monoclinic SnPtS2Se2 (space group C2, monoclinic)
functional: r2SCAN+rVV10+SOC
formation energy: -0.2 eV/atom

orthorhombic EuBi2 (space group Cmcm, orthorhombic)
functional: r2SCAN+rVV10
formation energy: -0.8 eV/atom

AsP7 (space group R3)
functional: HSE
formation energy: 0.1 eV/atom

ZrTi5Ni6 (space group Cmmm)
functional: r²SCAN
formation energy: -0.3 eV/atom

Fe3CoPd4 (space group P4/mmm)
functional: SevenNet-l3i5 (machine-learned potential)
formation energy: -0.1 eV/atom

SrRuGa2 (space group R-3m)
functional: r²SCAN
formation energy: -0.4 eV/atom

rhombohedral Sc4Pt2Ag (space group R-3m, rhombohedral)
functional: r²SCAN
formation energy: -0.9 eV/atom

orthorhombic HfSnO4 (space group Pmmm, orthorhombic)
functional: LDA
formation energy: -3.0 eV/atom

monoclinic Ag2TeSe2S (space group Cc, monoclinic)
functional: r2SCAN+rVV10
formation energy: -0.1 eV/atom

monoclinic C12H14O4S (space group P21, monoclinic)
functional: r2SCAN+rVV10
formation energy: -0.3 eV/atom

orthorhombic K2MgTe2 (space group Ibam, orthorhombic)
functional: r²SCAN
formation energy: -1.3 eV/atom

monoclinic C4H10N4O2 (space group P21/c, monoclinic)
functional: r2SCAN+rVV10
formation energy: -0.2 eV/atom

trigonal CaMg2Se3 (space group P-3m1, trigonal)
functional: r²SCAN
formation energy: -1.7 eV/atom

rhombohedral Zr4TiN5 (space group R-3m, rhombohedral)
functional: GGA-PBEsol
formation energy: -1.9 eV/atom

CaTaO2N (space group Pmc21)
functional: HSE
formation energy: -2.5 eV/atom

orthorhombic Y2FeNiSi4 (space group Amm2, orthorhombic)
functional: r²SCAN
formation energy: -0.7 eV/atom

Ge2SnN4 (space group R3m)
functional: PET-MAD-S 1.6 (machine-learned potential)
formation energy: 0.0 eV/atom

cubic Rb2AcNpO6 (space group Fm-3m, cubic)
functional: r²SCAN
formation energy: -2.8 eV/atom

monoclinic ZnWSe4 (space group P2/c, monoclinic)
functional: PET-OMAD-S (machine-learned potential)
formation energy: -0.2 eV/atom

InSn7 (space group I-42m)
functional: GGA-PBEsol
formation energy: 0.0 eV/atom

hexagonal TiNi2Ge (space group P63/mmc, hexagonal)
functional: LDA
formation energy: -0.6 eV/atom

tetragonal Fe2CoGe (space group P4/mmm, tetragonal)
functional: r²SCAN
formation energy: -0.1 eV/atom

FeC6O2N6H8 (space group C2/m)
functional: r2SCAN+rVV10
formation energy: -0.1 eV/atom

rhombohedral Rb3LiU3S8 (space group R-3m, rhombohedral)
functional: r2SCAN+rVV10
formation energy: -1.7 eV/atom